DFT results

Y2Pt4Ge3Sb (P-4m2) by r²SCAN => N(E_F) with SOC 0.55 per eV per atom
glassy Si33.33O66.67 (at.%), Sc_Si center, ⟨…⟩ over sites by r²SCAN (remark: the same calculation in HSE06 failed its lab check; a learned potential made the glass) => (0/−) charge transition level above the VBM 1.29 eV
cubic Ba6ZrO8 (Fm-3m) by r²SCAN => ⟨ε_∞⟩ 3.672, directionally averaged long-wavelength refractive index 1.916, birefringence (n_e − n_o) 0.000
C24H20Br2O6 (P-1) by HSE06 => computed band-gap energy 2.58 eV
InAlBi2 (I-42d), (102) surface by r²SCAN (remark: on (102), O next to Al, H to Bi) => DFT-r2SCAN reaction barrier for H2O dissociation from the adsorbed molecular precursor 0.91 eV, energy barrier for dissociating gaseous H2O on the surface (r²SCAN) 0.01 eV, H2O dissociated-state energy with the fragments next to each other (r2SCAN meta-GGA) -0.82 eV, H2O dissociation TS energy (r2SCAN) 0.008 eV
cubic CoRuGa2 (Fm-3m) by r²SCAN => ΔH_f -0.27 eV/atom
orthorhombic Al2GeO5 (Cmcm), p-type conduction by r²SCAN+SOC => S at carrier concentration 1e+18 cm⁻³ and T = 300 K 689 μV/K, S at carrier concentration 1e+19 cm⁻³ and T = 300 K 492 μV/K, S at carrier concentration 1e+20 cm⁻³ and T = 300 K 303 μV/K, S at carrier concentration 1e+21 cm⁻³ and T = 300 K 164 μV/K
ScCuAu4 (P4/mmm) by r²SCAN => V_zz at the Sc nucleus -0.15 ×10²¹ V/m², η_Q(Sc) 0.00, abs(C_Q) for Sc 0.786 MHz, highest nuclear quadrupole resonance frequency of scandium 0.168 MHz, V_zz at the Cu nucleus -0.69 ×10²¹ V/m², η_Q(Cu) 0.00
trigonal SrI2·6H2O (P321) by r²SCAN+rVV10 => V_zz at the Sr nucleus 0.12 ×10²¹ V/m², η_Q(Sr) 0.00, abs(C_Q) for Sr 0.882 MHz, highest nuclear quadrupole resonance frequency of strontium 0.147 MHz, V_zz at the I nucleus -11.4 ×10²¹ V/m², η_Q(I) 0.00
hexagonal LaHfNi4Al2 (P-6m2) by r²SCAN => bare Drude plasma energy 3.92 eV, lowest bare plasma energy over all polarisations 2.18 eV, lowest-energy plasmon 13.88 eV, solar absorptance of an opaque sample 42 %, T_vis of a 10 nm film 27 %, width of the photon-energy range with hyperbolic dispersion 0.00 eV
tetragonal V3PdCu (I4mm), biaxially strained by -3% in the (001) plane by r²SCAN => cell volume per atom 13.0 Å³ per atom
orthorhombic Sc3RuRh2Ge3 (Amm2) by r²SCAN => shortest Rh–Ge bond length 2.49 Å, shortest Ru–Ge bond length 2.49 Å, shortest Sc–Ge bond length 2.75 Å
K4TlLa3S8 (R-3m) by r²SCAN+rVV10 shifted to the HSE06 gap => computed offset of the absorption onset above the band gap 0.10 eV, direct absorption onset at α = 10 μm⁻¹ 2.47 eV, direct contribution to the absorption coefficient at 589 nm 6.2 per μm, theoretical maximum power conversion efficiency of a 0.5 μm thick solar cell from direct absorption 29.2 %
tetragonal Ba3Sc2O5Te (P4/mmm) by r²SCAN => Te 5s electron count per atom (filled states) 1.8, band center ε_5s − E_VBM of occupied Te states -9.53 eV, Te 5p electron count per atom (filled states) 5.3, band center ε_5p − E_VBM of occupied Te states -1.23 eV
tetragonal LaMoRuP2 (I-4m2) by r²SCAN => interband imaginary permittivity ε″ at 3 eV 11, interband imaginary permittivity ε″ at 5 eV 10
DyCrB4 (Pbam) by r²SCAN => shear modulus 214 GPa, Young's modulus of elasticity 478 GPa, Poisson's ratio 0.12, crystallographic density D_x 7.28 g/cc, bulk modulus −V(∂P/∂V) 206 GPa, A^U 0.07
ZrTi2Mn3 (R3m) by r²SCAN => maximum local magnetic moment 3.02 Bohr magnetons, magnetization 0.53 T, magnitude of the spin polarisation of the Fermi-level density of states 56 %
Zr2TiGe2 (P4/mbm), neutral Zr vacancy, 30-atom cell, from the pure elements by mBEEF (remark: doubtful: it includes the strain energy of another functional's geometry) => E_f 3.65 eV
Al(100) [Fm-3m] on top of CaSnF6(11-20) [R-3], coincidence cell 3 by r²SCAN+rVV10 (remark: this method failed a lab check: work of separation) => ideal work of separation 0.872 J/m2
(100)-oriented monoclinic Mg(NH3)(H5BN)2 surface (P2_1/c), half a layer of H termination above N, from the bulk band edges by HSE06 => surface electron affinity χ -0.64 eV
triclinic C6H6N4O2 (P-1) by r²SCAN+rVV10 shifted to the HSE06 gap => long-wavelength refractive index 1.78, electronic part of the relative permittivity (ε_el) 3.18, n at 589 nm 1.83, long-wavelength refractive-index anisotropy 0.341, birefringence at 589 nm 0.372, constringence 25
perovskite YRuO3 by r²SCAN => Y 4d electron count per atom (filled states) 1.2, band center ε_4d − E_VBM of occupied Y states -5.13 eV, Ru 4d electron count per atom (filled states) 6.3, band center ε_4d − E_VBM of occupied Ru states -2.76 eV, O 2p electron count per atom (filled states) 4.9, band center ε_2p − E_VBM of occupied O states -4.83 eV
tetragonal Rb2UO4 (I4/mmm), absolute temperature 300 K by r²SCAN => median heat-carrier speed in the least thermally conductive direction 2.0 km/s, median τ_ph (heat carriers, lowest-κ direction) 7.8 ps
monoclinic TlAgBiCl6 (C2) by r²SCAN+rVV10 => ΔE_hull 64 meV per atom, cohesive energy of the solid 2.76 eV/atom, crystallographic density D_x 4.51 g/cc, ΔE_f with SOC -0.922 eV/atom
trigonal ScNiPtGa (P-3m1) by r²SCAN => N(E_F) 0.58 per eV per atom
monoclinic Ba2BiSbO6 (C2/m) by GW (G0W0 from r²SCAN) => computed lowest direct bandgap 4.37 eV, quasiparticle renormalization factor Z at the VBM 0.78, Z(CBM) 0.82, computed fundamental gap including spin–orbit effects 2.95 eV, computed smallest same-k valence-to-conduction gap with SOC 4.11 eV
YAB (YAl3(BO3)4), V_B center, Wyckoff 9e, fractional coordinates (0.56, 0, 0.5), defect formation energy minimized over allowed chemical potentials by r²SCAN with HSE06 band edges (remark: further charges may be stable) => E_form at the VBM (q = +2) 1.76 eV, E_form at the VBM (q = +1) 2.67 eV, E_form at the VBM (q = 0) 5.25 eV, E_form at the VBM (q = -1) 7.31 eV, E_form at the VBM (q = -2) 10.79 eV, E_form at the VBM (q = -3) 14.53 eV
Sr2SiO4 (Fddd) by HSE06+BSE => refractive index n at 589 nm with electron-hole interaction 1.768; vs observed: Sr2SiO4 (phase not stated): refractive index 1.722 (at 656.3 nm, least principal value)
tetragonal Ba2HfSe2S2 (I4/mmm) by r²SCAN+rVV10 => square root of the c-axis mean-square displacement (MSD) of Ba at 298 K 0.095 Å, square root of the mean-square displacement (MSD) of Ba along an axis normal to c at 298 K 0.115 Å, square root of the c-axis mean-square displacement (MSD) of Hf at 298 K 0.100 Å, square root of the mean-square displacement (MSD) of Hf along an axis normal to c at 298 K 0.073 Å, square root of the c-axis mean-square displacement (MSD) of Se at 298 K 0.082 Å, square root of the mean-square displacement (MSD) of Se along an axis normal to c at 298 K 0.124 Å
La3NSe2 (C2/c) by r²SCAN+rVV10 => ⟨V_Bader⟩(La) 22.6 Å³, ⟨V_Bader⟩(N) 18.9 Å³, ⟨V_Bader⟩(Se) 30.6 Å³
tetragonal PtNi5 (P4/mmm) by BLYP+SOC => mean density of states in a window of roughly ±0.2 eV centred on E_F 1.641 states/eV per atom, highest spin magnetic moment among all atomic sites 0.640 Bohr magnetons, maximum absolute m_orb over all atomic sites 0.060 Bohr magnetons
trigonal SrYAu2Ge2 (P-3m1) by r²SCAN => computed fundamental gap including spin–orbit effects 0.00 eV